DFT results

## hexagonal Fe₄Pd₅ in P6₃/mcm, #193
DFT-r2SCAN results
iron 3d density of states at the Fermi energy per eV per iron atom: 0.88
palladium 4d density of states at the Fermi energy per eV per palladium atom: 0.25